First-principles data

Q: What does r²SCAN give for the (11-20) surface of BaYZn3GaO7 in P63mc (ending in half a plane of Zn2O4 over BaYZnGaO3)?
A: The specific surface energy is 1.2 J/m^2.

Q: What does r2SCAN with HSE06 band edges give for a missing zinc atom (V_Zn) in HgZnS₂ in Cm (2a site (0.75, 0, 0.24), most favorable growth conditions for the defect) (remark: further charges may be stable)?
A: The formation energy at the VBM for charge state +4 is 0.82 eV, the formation energy at the VBM for charge state +2 is 0.98 eV, the formation energy at the VBM for charge state +1 is 1.80 eV, the formation energy at the VBM for charge state 0 is 1.88 eV and the formation energy at the VBM for charge state -2 is 3.12 eV.